{"formula": "orthorhombic calcium zinc zirconium nitride (CaZnZr2N4)", "sg": "Cmcm, No. 63", "xc": "DFT-r2SCAN", "isochoric specific heat at 298 K [J/(g K)]": 0.458}